First-principles data

tetragonal RbTl4F5 in I4/m | r2SCAN+rVV10 | formation energy -2.06 eV/atom